| formula | symmetry | case | functional | remark | result |
|---|---|---|---|---|---|
| Ga2SSi | I-42d | self-trapped electron | r2SCAN | no self-trapped carrier was found | trapping energy E_trap 0.00 eV |
| AsCa4OP | I4mm | self-trapped electron | r2SCAN | no self-trapped carrier was found | trapping energy E_trap 0.00 eV |
| BaN10Si7 | Pc | self-trapped electron | r2SCAN | the carrier may be free | trapping energy E_trap 0.46 eV; E_c − E_t 2.36 eV; structural distortion energy ΔE_dist 1.90 eV |
| yttrium oxyfluoride | P2_1/c | self-trapped electron | r2SCAN | - | trapping energy E_trap 0.60 eV; E_c − E_t 2.20 eV; structural distortion energy ΔE_dist 1.60 eV |
| chalcopyrite MgSiAs2 | I-42d | self-trapped hole | r2SCAN | no self-trapped carrier was found | trapping energy E_trap 0.00 eV |
| SrCuTeF | P4/nmm | self-trapped electron | r2SCAN | no self-trapped carrier was found | trapping energy E_trap 0.00 eV |
| Cd3O2S | Cc | self-trapped hole | r2SCAN | no self-trapped carrier was found | trapping energy E_trap 0.00 eV |
| BBrO3Pb2 | P321 | self-trapped hole | r2SCAN | - | trapping energy E_trap 0.38 eV; energy level above the valence band maximum 1.23 eV; structural distortion energy ΔE_dist 0.85 eV; hopping barrier 0.22 eV |
| As8Ga7In | F-43m | self-trapped electron | r2SCAN | no self-trapped carrier was found | trapping energy E_trap 0.00 eV |
| B5IO9Ra2 | Pnn2 | self-trapped electron | r2SCAN | - | trapping energy E_trap 0.52 eV; E_c − E_t 1.75 eV; structural distortion energy ΔE_dist 1.23 eV |
| At4GeO12 | P-1 | self-trapped hole | r2SCAN | - | trapping energy E_trap 0.17 eV; energy level above the valence band maximum 1.35 eV; structural distortion energy ΔE_dist 1.18 eV |
| Ba2TiSi2O8 | P4bm | self-trapped electron | r2SCAN | - | trapping energy E_trap 1.14 eV; E_c − E_t 2.37 eV; structural distortion energy ΔE_dist 1.23 eV; hopping barrier 0.48 eV |
| Ba4N4Ti | P-1 | self-trapped hole | r2SCAN | no self-trapped carrier was found | trapping energy E_trap 0.00 eV |
| CdHgS2 | Pmn2_1 | self-trapped hole | r2SCAN+rVV10 | no self-trapped carrier was found | trapping energy E_trap 0.00 eV |
| zirconium titanate | P2/c | self-trapped electron | r2SCAN | - | trapping energy E_trap 0.45 eV; E_c − E_t 1.20 eV; structural distortion energy ΔE_dist 0.75 eV; hopping barrier 0.17 eV |
| C4H6AgN3 | I-42d | self-trapped electron | r2SCAN+rVV10 | - | trapping energy E_trap 0.65 eV; E_c − E_t 2.18 eV; structural distortion energy ΔE_dist 1.50 eV; hopping barrier 0.29 eV |
| SrCa2Se3 | P-3m1 | self-trapped electron | r2SCAN+rVV10 | no self-trapped carrier was found | trapping energy E_trap 0.00 eV |
| lead hydroxyiodide | Pnma | self-trapped electron | r2SCAN | - | trapping energy E_trap 0.05 eV; E_c − E_t 0.70 eV; structural distortion energy ΔE_dist 0.65 eV |